DFT results

With PBEsol+DMFT, we obtain for Nb2V4N3 (C2) a Sommerfeld coefficient γ of 14.571 mJ/(mol K²). Calculations on orthorhombic indium titanate (In₂TiO₅) (Pnma, orthorhombic) with r²SCAN, quasi-harmonic to first order, at constant pressure, with the electrons' part, if any yield a r2SCAN isobaric heat capacity at 300 K of 156.8 J/(mol K). With r2SCAN meta-GGA, we obtain for monoclinic NbTiO₄ (Cm, monoclinic) an energy above the convex hull of 22 meV per atom, an E_coh of 6.79 eV/atom, a DOS(EF) of 0.05 per eV per atom, an unrenormalized Sommerfeld coefficient γ0 of 0.72 mJ/(mol K²) and a mass density of 5.07 g/cm^3. With r2SCAN meta-GGA, we obtain for cubic IrFePuU (F-43m, cubic) an energy above the convex hull of 54 meV per atom, an E_coh of 5.47 eV/atom, a DOS(EF) of 0.86 per eV per atom, an unrenormalized Sommerfeld coefficient γ0 of 8.16 mJ/(mol K²), a mass density of 17.55 g/cm^3 and a formation enthalpy with spin-orbit coupling of -0.383 eV/atom. Calculations on rhombohedral Bi₂AuPd₃Sb₆ (R-3, rhombohedral) with r2SCAN meta-GGA yield an energy above the convex hull of 25 meV per atom, an E_coh of 3.20 eV/atom, a DOS(EF) of 0.33 per eV per atom, an unrenormalized Sommerfeld coefficient γ0 of 9.5 mJ/(mol K²), a mass density of 9.48 g/cm^3 and a formation enthalpy with spin-orbit coupling of -0.230 eV/atom. With PBEsol+DMFT, we obtain for rhombohedral Al₂Co₃ (R-3m, rhombohedral) a Sommerfeld coefficient γ of 39.410 mJ/(mol K²). With r2SCAN meta-GGA, we obtain for cubic Sc₂Pd₂O₇ (Fd-3m, cubic) a S_vib(50 K) of 6 J/(mol K), a S_vib(100 K) of 31 J/(mol K), a S_vib(200 K) of 104 J/(mol K), a S_vib(298 K) of 175 J/(mol K), a S_vib(600 K) of 336 J/(mol K) and a S_vib(1000 K) of 469 J/(mol K). With PBEsol+DMFT, we obtain for Ba3Nb2ZrO9 (P-3m1) a Sommerfeld coefficient γ of 14.38 mJ/(mol K²). With PBEsol+DMFT, we obtain for orthorhombic Ru₅Mo (Cmmm, orthorhombic) a Sommerfeld coefficient γ of 18.462 mJ/(mol K²). With PBEsol+DMFT, we obtain for cubic IrMnHf₂ (Fm-3m, cubic) a Sommerfeld coefficient γ of 2.064 mJ/(mol K²). With r2SCAN meta-GGA, we obtain for Cr2CoP3 (Pm) an energy above the convex hull of 48 meV per atom, an E_coh of 4.15 eV/atom, a DOS(EF) of 0.44 per eV per atom, an unrenormalized Sommerfeld coefficient γ0 of 6.18 mJ/(mol K²) and a mass density of 5.72 g/cm^3. With r2SCAN meta-GGA, we obtain for monoclinic BiNbHf (C2/m, monoclinic) an energy above the convex hull of 64 meV per atom, an E_coh of 5.13 eV/atom, a DOS(EF) of 0.70 per eV per atom, an unrenormalized Sommerfeld coefficient γ0 of 4.95 mJ/(mol K²), a mass density of 11.28 g/cm^3 and a formation enthalpy with spin-orbit coupling of -0.078 eV/atom. With r2SCAN meta-GGA, we obtain for monoclinic AuMg₁₁Ba (C2/m, monoclinic) an energy above the convex hull of 31 meV per atom, an E_coh of 2.02 eV/atom, a DOS(EF) of 0.45 per eV per atom, an unrenormalized Sommerfeld coefficient γ0 of 13.8 mJ/(mol K²), a mass density of 3.18 g/cm^3 and a formation enthalpy with spin-orbit coupling of -0.154 eV/atom. With r2SCAN meta-GGA, we obtain for tetragonal InCoY₂C (P4/mmm, tetragonal) an energy above the convex hull of 89 meV per atom, an E_coh of 5.02 eV/atom, a DOS(EF) of 0.51 per eV per atom, an unrenormalized Sommerfeld coefficient γ0 of 6.05 mJ/(mol K²) and a mass density of 6.21 g/cm^3. Calculations on cubic Yb₃SbBr₃ (Pm-3m, cubic) with r²SCAN+rVV10 yield an energy above the convex hull of 17 meV per atom, an E_coh of 3.82 eV/atom, a DOS(EF) of 0.09 per eV per atom, an unrenormalized Sommerfeld coefficient γ0 of 1.47 mJ/(mol K²), a mass density of 6.82 g/cm^3 and a formation enthalpy with spin-orbit coupling of -1.785 eV/atom. Calculations on tetragonal triiron boride (Fe3B) (I-4, tetragonal) with r2SCAN meta-GGA yield an energy above the convex hull of 38 meV per atom, an E_coh of 5.19 eV/atom, a DOS(EF) of 0.50 per eV per atom, an unrenormalized Sommerfeld coefficient γ0 of 4.72 mJ/(mol K²) and a mass density of 7.50 g/cm^3. Measurements on Fe3B (I-4) find a density of 7.3 g/cm³ (tetragonal).